## HfTaTi₃Ir [R3m]
HISS results
conventional cell volume (hexagonal axes, 18 atoms): 310.5 Å³

## CrAu5 [P4/mmm]
MACE-MPA-0 (machine-learned potential) results
remark: not the ground state
volume of the unit cell (Z = 1): 106.8 Å³

## RaFe₂F₇ [P-1]
r²SCAN+U results
volume of the conventional unit cell: 279.8 Å³
number of formula units Z: 2

## CaNbB₄ [P6/mmm]
DFT-HSE06 results
cell volume (Z = 1): 62.14 Å³
volume per atom: 10.36 Å³

## OsSb₄ [C222₁]
PET-OMat-S (machine-learned potential) results
unit cell volume: 525.5 Å³
number of atoms in the cell: 20

## Na₃YI₂Br₄ [P2₁/c]
DFT-r2SCAN results
volume of the unit cell (Z = 2): 648.4 Å³

## CuPb2 [P42/mnm]
DFT-r2SCAN results
conventional cell volume (Z = 2): 160.0 Å³
volume per atom: 26.66 Å³

## ScPd₃Au₃ [R-3]
DFT-r2SCAN results
volume of the conventional unit cell (hexagonal axes, Z = 6): 696.8 Å³

## NiO [P4/nmm]
rVV10 results
cell volume V (4 atoms): 43.26 Å³

## Na₇Bi₂Nb₅O₂₁ [R3]
DFT-r2SCAN results
cell volume V (hexagonal axes, 210 atoms): 2787 Å³

## Nb₅Si₂ [P4₂/nmc]
DFT-r2SCAN results
unit cell volume (14 atoms): 236.0 Å³

## Sn2SSe [P4/mmm]
SevenNet-l3i5 (machine-learned potential) results
cell volume V: 105.4 Å³
number of atoms in the cell: 4
volume per atom: 26.34 Å³

## SrMgAsH [P3m1]
DFT-r2SCAN results
volume of the unit cell (Z = 1): 81.44 Å³

## Co₂VSi₂ [I4/mmm]
DFT-r2SCAN results
volume of the unit cell: 121.2 Å³
number of formula units Z: 2
volume per atom: 12.12 Å³

## BaZrO₂ [R3m]
MACE-MPA-0 (machine-learned potential) results
cell volume V (hexagonal axes, 12 atoms): 238.4 Å³

## Zn6S5Te [R3]
PET-OMat-S (machine-learned potential) results
unit cell volume (hexagonal axes): 778.3 Å³
number of formula units Z: 3
volume per atom: 21.62 Å³

## CdPdPtGe₂ [I-4m2]
r²SCAN+SOC results
volume of the unit cell: 183.7 Å³
number of formula units Z: 2
volume per atom: 18.37 Å³

## HfNiRuZn [Pmmm]
DFT-r2SCAN results
volume of the conventional unit cell (Z = 1): 57.08 Å³
volume per atom: 14.27 Å³

## Pt2NiAg2Cu7 [Pmmm]
DFT-PBE results
volume of the conventional unit cell: 162.1 Å³
number of atoms in the cell: 12

## cobalt thiogallate (CoGa₂S₄) [I-4]
DFT-r2SCAN results
unit-cell volume (Z = 2): 289.4 Å³

## BeAlSiO4(OH) [P21/c]
DFT (LDA) results
volume of the unit cell: 303.8 Å³
number of atoms in the cell: 36

## CuFe₂(PO₄)₃ [P-1]
r²SCAN+U results
unit cell volume (Z = 2): 406.4 Å³

## Al₃PAs₂ [Imm2]
GFN1-xTB (tight binding) results
unit cell volume: 258.1 Å³
number of formula units Z: 2

## Zr₈Cu [I4/mmm]
PET-MAD-S 1.6 (machine-learned potential) results
remark: doubtful: it relaxed to a cell whose proportions differ from the given one's by over 8%
cell volume V: 391.0 Å³
number of atoms in the cell: 18